PBEsol gives triclinic Rh₄Ir₆NiRu (space group P1̄) a cell volume of 162.6 Å³ and a number of formula units Z of 1. r2SCAN gives orthorhombic In₄BP₄Bi (space group Imm2) a unit cell volume of 491.4 Å³, a number of formula units Z of 2 and a volume per atom of 24.57 Å³. r2SCAN+D4 gives C18H12Br4 (space group P-1) a unit cell volume of 434.0 Å³, a number of formula units Z of 1 and a volume per atom of 12.77 Å³. HSE06 gives Zn2SnO4 (space group Cmmm) a volume of the unit cell (14 atoms) of 165.2 Å³ and a volume per atom of 11.80 Å³. SevenNet-0 (machine-learned potential) predicts that monoclinic YScTa₂O₈ (space group P2) has a cell volume of 151.4 Å³ and a number of atoms in the cell of 12. SevenNet-l3i5 (machine-learned potential) gives K5InO2S (space group P4/mmm) a volume of the conventional unit cell of 264.1 Å³ and a number of formula units Z of 1. HSE06 predicts that CsHF2 (space group P63/mmc) has a unit cell volume (8 atoms) of 190.9 Å³. r2SCAN+rVV10 predicts that trigonal Mg₂Cd₂Nb₂O₉ (space group P3̄c1) has a conventional cell volume (30 atoms) of 354.0 Å³ and a volume per atom of 11.80 Å³. HSE06 predicts that orthorhombic Y₂MnS₄ (space group Cmc2₁) has a conventional cell volume of 604.2 Å³ and a number of formula units Z of 4. TPSS gives monoclinic Hf₂Ti₂P₅ (space group C2/m) a cell volume V (18 atoms) of 324.4 Å³. HSE06 predicts that cubic MnCr₂Se₄ (space group Fd3̄m) has a volume of the unit cell of 1221 Å³, a number of formula units Z of 8 and a volume per atom of 21.80 Å³. PBEsol predicts that rhombohedral tin monotelluride has a unit cell volume (hexagonal axes, Z = 3) of 186.6 Å³. PBE+U gives Li4CrNi3O8 (space group R-3m) a unit cell volume (hexagonal axes, Z = 3) of 423.4 Å³ and a volume per atom of 8.820 Å³. PBEsol gives L12 AgPt3 (space group Pm-3m) a cell volume of 61.10 Å³ and a number of formula units Z of 1. MACE-MPA-0 (machine-learned potential) gives tetragonal Sn₂HfPbO₆ (space group P4mm) a conventional cell volume of 143.9 Å³ and a number of formula units Z of 1. r2SCAN predicts that monoclinic Cs₄InGa₃Se₈ (space group Cc) has a cell volume of 2131 Å³, a number of formula units Z of 4 and a volume per atom of 33.29 Å³.